| Formula | Symmetry | Case | Functional | Result |
|---|---|---|---|---|
| ordered GaSb0.5P0.5 | I-42d, no. 122 | temperature: 600, bands: hse06, carriers: electrons, doping: 19 | phonons at Γ and the response to a field (r2SCAN+rVV10) | static dielectric constant used in AMSET 13.8; effective polar optical phonon energy ħω_po 39 meV |
| Mo2CrSi | P42/mmc, no. 131 | - | r²SCAN | plasma energy 4.56 eV; Fermi velocity vF (rms) 4.81 ×10⁵ m/s; ρ0λ product 11.6 ×10⁻¹⁶ Ω m²; ħω_p,min 4.51 eV; max. plasma freq. 4.65 eV; product of bulk resistivity and mean free path (ρ0λ) along the optimal axis 11.2 ×10⁻¹⁶ Ω m² |